Computed values

SbPS4 (P-1) was studied in a fit to the RPA's screening (on r²SCAN's bands), where its inverse range of the screening equals 1.20 Å⁻¹.

RuNi2Si4 (R-3m) was studied in DFT-r2SCAN, where its lattice constant a equals 3.579 Å, its lattice constant c equals 25.19 Å, its density equals 5.898 g/cm³ and its mean distance to the nearest neighbour equals 2.329 Å.

Within r²SCAN+rVV10, anti-ThCr2Si2-type La2BiO2(101) grown on cubic Rb2O(111), coincidence cell 2 (remark: this method failed a lab check: work of separation) is found to have a work of separation of 0.415 J/m².

Ba2InTaS6 (P21/c) was studied in r²SCAN+rVV10, where its hole mass (along b) equals 1.6 m_e, its hole mass (at 14° from c) equals 1.9 m_e and its hole mass (at 14° from the normal to the bc plane) equals 3.1 m_e.

The neutral point defect H_i in CrI3 (P-31m) (24-atom cell) was studied in DFT (LDA), where its theoretical widest gap near the Fermi level equals 0.485 eV and its theoretical gap between filled and empty levels equals 0.000 eV. Experimentally, undoped CrI3 (phase not stated) has an optical gap of 1.3 eV (single crystal, 1.5 K, absorption edge, in saturating magnetic field, optical absorption).

monoclinic CaGa4O7(100) grown on tetragonal GeO2(100) was studied in r²SCAN+rVV10, where its work of separation equals 1.63 J/m², its shortest distance across equals 1.90 Å and its interface dipole equals -0.79 eV.

RbPbTbCl6 (P-31c) was studied in r²SCAN+rVV10 shifted to the HSE06 gap, where its refractive index at 589 nm (across c) equals 1.80 and its refractive index at 589 nm (along c) equals 1.75.

Within DFT-HSE06, O_C-B_C in 4H-SiC is found to have a transition level above valence band (+1/0) of 2.48 eV, a transition level below conduction band (+1/0) of 0.66 eV, a transition level above valence band (0/-1) of 2.62 eV and a transition level below conduction band (0/-1) of 0.52 eV.

Within DD-RSH-CAM, the point defect V_As in Ga27As26N (P1) (site 1a at 0.87 0.5 0.22) is found to have a transition level above valence band (+3/+1) of 0.02 eV, a transition level below conduction band (+3/+1) of 1.16 eV, a transition level above valence band (+1/-1) of 0.73 eV and a transition level below conduction band (+1/-1) of 0.45 eV.

MgCuAu2 (P4/mmm) was studied in DFT-r2SCAN, where its nearest neighbours (Cu–Au) equals 2.77 Å and its nearest neighbours (Mg–Au) equals 2.77 Å.

bcc Na(110) grown on monoclinic Lu2WO6(001) was studied in r²SCAN+rVV10, where its shortest distance across equals 2.25 Å and its interface dipole equals -0.873 eV.

MgLaZnIn2 (I4mm) was studied in DFT-PBEsol, where its lowest optical phonon at the zone centre (negative if imaginary) equals 69.00 cm⁻¹, its resistivity from phonons at 300 K (in the basal plane) equals 16.43 μΩ cm, its resistivity from phonons at 300 K (along c) equals 56.37 μΩ cm, its electron-phonon coupling constant λ equals 0.266 and its electrons' mean free path at 300 K equals 12.00 nm.

Rb3RhF6 (R-3) was studied in DFT-PBEsol, where its mean electronic relative permittivity equals 2.369, its long-wavelength refractive index (mean over directions) equals 1.539 and its birefringence (extraordinary less ordinary index) equals 0.007.

Praseodymium at the copper position in stannite copper zinc germanium selenide (in the growth that favours it most) was studied in r²SCAN with HSE06 band edges (remark: further charges may be stable), where its formation energy with Fermi level in mid gap equals 2.92 eV.

Within DFT-r2SCAN, Y3Ni2PtIn3 (P-62m) is found to have a states at the Fermi level per eV per atom of its element (Y 4d) of 1.07, a states at the Fermi level per eV per atom of its element (Ni 3d) of 0.54, a states at the Fermi level per eV per atom of its element (Pt 5d) of 0.31, a states at the Fermi level per eV per atom of its element (In 5s) of 0.025 and a states at the Fermi level per eV per atom of its element (In 5p) of 0.89.

a Mo16S31(0001) slab (R3m) was studied in r²SCAN+rVV10, where its surface energy equals 0.19 J/m2.

Within DFT-HSE06, Bi2FeSnO6 (P21/c) is found to have an electronic permittivity of 5.58, a refractive index of 2.36, a birefringence of 0.068, a reflectance below the gap of 0.164 and an electronic polarisability of 18.8 Å³ per formula unit.

a Cu4TiTe4(101) slab (I-42m) (terminated by a half layer of Cu, with Te beneath) was studied in DFT-r2SCAN, where its mean surface energy equals 0.45 J/m² and its mean tensile surface stress averaged over directions equals -0.4 N/m.

Within r²SCAN+rVV10, cubic Xe(111) grown on rhombohedral YOF(0001) is found to have a work of separation of 0.16 J/m², a shortest distance across of 3.33 Å and an interface dipole of -0.07 eV.

TaCuGa2 (P4/mmm) was studied in PET-OMAD-S (machine-learned potential), where its lowest optical phonon at the zone centre (negative if imaginary) equals 63.17 cm⁻¹.

Within DFT-r2SCAN, SrSO3 (Pnma) is found to have a shear modulus of 35.4 GPa, a Young's modulus of 89.4 GPa, a Poisson ratio of 0.26, a density of 3.94 g/cm³, a hydrostatic bulk modulus of 61.6 GPa and a universal anisotropy index of 0.32. Experiment gives SrSO3 (orthorhombic) a density of 3.9 g/cm³.

Free holes in NaClO4·2H2O (P-1) was studied in HSE06 + SOC (remark: The holes are so heavy that they may hop rather than move in bands, which the calculation assumes), where its highest power factor over relaxation time (300 K) equals 4.4 ×10¹⁰ W/(m K² s), its highest power factor over relaxation time (600 K) equals 3.9 ×10¹⁰ W/(m K² s) and its highest power factor over relaxation time (900 K) equals 3.2 ×10¹⁰ W/(m K² s).

SrInMoF6 (P-31c) was studied in DFT-HSE06, where its electronic permittivity equals 2.55, its refractive index equals 1.60, its birefringence equals 0.026, its reflectance below the gap equals 0.053 and its electronic polarisability equals 13.6 Å³ per formula unit.

The point defect V_As in K3Al2As3 (P21/m) (site 2e at 0.67 0.25 0.26) was studied in DFT-HSE06 (remark: further charges may be stable), where its transition level above valence band (+2/+1) equals 0.04 eV, its transition level below conduction band (+2/+1) equals 2.05 eV, its transition level above valence band (+1/-1) equals 1.65 eV and its transition level below conduction band (+1/-1) equals 0.44 eV.

KNaSb2Se4 (P-1) was studied in r²SCAN+rVV10, where its shear modulus equals 9 GPa and its Young's modulus equals 24 GPa.

Zr3Co (Cmcm) was studied in DFT-r2SCAN, where its energy of formation equals -0.14 eV/atom.

Nb14MoRh (P4/mmm) was studied in DFT-r2SCAN, where its mean Bader charge (Nb) equals 0.16 e, its mean Bader charge (Mo) equals -0.69 e and its mean Bader charge (Rh) equals -1.50 e.

Within r²SCAN+rVV10, Cs2Sc2Sb2S (I4/mmm) is found to have an absorption of a small sphere in water (400 to 700 nm) of 13 μm²/μm³ and an absorption of a small sphere in water (700 to 1350 nm) of 4.1 μm²/μm³.

Within r²SCAN+U, FeV2O6 (P1) is found to have a distance to the next valence band of its spin of 1.27 eV.

Al3NP2 (C222) was studied in DFT-r2SCAN, where its lowest optical phonon at the zone centre (negative if imaginary) equals 150.7 cm⁻¹, its mean lattice thermal conductivity at 300 K equals 42.47 W/(m K) and its mean lattice thermal conductivity at 300 K with a single isotope of each element equals 42.47 W/(m K).

Ca3Sn (P63/mmc) was studied in DFT-r2SCAN, where its absorption of a small sphere in water (400 to 700 nm) equals 19 μm²/μm³ and its absorption of a small sphere in water (700 to 1350 nm) equals 4.3 μm²/μm³.

Within DFT-r2SCAN, PbGdAgS3 (C2/m) is found to have a field gradient Vzz (Ag) of -5.99 ×10²¹ V/m², a field gradient's asymmetry (Ag) of 0.10, a field gradient Vzz (Pb) of 12.8 ×10²¹ V/m², a field gradient's asymmetry (Pb) of 0.09, a field gradient Vzz (Gd) of 1.89 ×10²¹ V/m² and a field gradient's asymmetry (Gd) of 0.28.